DFT results

At the r2SCAN with HSE06 band edges level, a silver interstitial (Agᵢ) in hexagonal AgCoO₂ (silver cobalt oxide) [#194] (optimal growth conditions for forming the defect) (remark: further charges may be stable) shows a defect formation enthalpy with the Fermi energy at midgap of 5.53 eV.
At the r2SCAN with HSE06 band edges level, interstitial Mo in MoO3 [Pna21] (in the growth that favours it most) (remark: further charges may be stable) shows a defect formation enthalpy with the Fermi energy at midgap of -2.80 eV.
At the r2SCAN+rVV10 with HSE06 band edges level, fluorine substituting for oxygen (F_O) in orthorhombic V₂O₅ [#59] (at (0.25, 0.1, 0.49), Wyckoff 4e, for the growth condition that minimizes the defect's E_f) shows a defect formation enthalpy with the Fermi energy at midgap of -0.39 eV.
At the r2SCAN+rVV10 with HSE06 band edges level, carbon substituting for phosphorus (CP) in zinc-blende InP (optimal growth conditions for forming the defect) shows a defect formation enthalpy with the Fermi energy at midgap of 2.41 eV.